Computed values

Crystal, Symmetry, System, Method, Remark, Result
Mn2PuSi2, I4/mmm, -, r²SCAN, -, volume 16.9 Å³/atom
Al2Ge2O7, C2/c, valence-band holes, HSE06+SOC, "The holes are so heavy that they may hop rather than move in bands, which the calculation assumes", highest power factor over relaxation time (300 K) 9.3 ×10¹⁰ W/(m K² s)
Ni2Pt2H, R-3m, (0001) surface, r²SCAN, -, work function 5.30 eV
barium sulphite, P2_1/m, -, r²SCAN, -, quadrupole coupling size (S) 33.6 MHz; highest NQR line (S) 16.8 MHz
niobium(II) sulfide, I4_1md, -, r²SCAN, -, wavelength (dip in reflectance) 670 nm; reflectance (dip in reflectance) 43 %
amorphous Ni61Si39, -, -, r²SCAN, a learned potential made the glass; not converged, thermopower at 300 K 1.5 μV/K
Nb4O6Sr, P4/mmm, -, r²SCAN, -, wavelength (dip in reflectance) 460 nm; reflectance (dip in reflectance) 29 %
AuLi2Si, F-43m, -, r2SCAN+SOC, -, volume 13.7 Å³/atom
Fm-3m Co2MnGe(100) on P-6m2 TaN(10-10), -, -, r2SCAN+rVV10, -, work of separation 3.90 J/m²; shortest distance across 1.84 Å; contact potential -1.13 eV
Bi2Ca7Sn2, R-3m, "temperature: 900, bands: hse06, carriers: holes, doping: 19", perturbation theory (r2SCAN), -, "electronic permittivity, as AMSET was given it 9.4"
monoclinic silicon monoarsenide, -, "S-on-As substitution (SAs), site 4i at 0.04 0 0.32, in the growth that favours it most", r2SCAN+rVV10 with HSE06 band edges, -, formation energy with Fermi level in mid gap 1.16 eV
RhF3, Pnma, -, r²SCAN, -, hole mass (along b) 2.7 m_e; hole mass (along a) 3.5 m_e; hole mass (along c) 4.1 m_e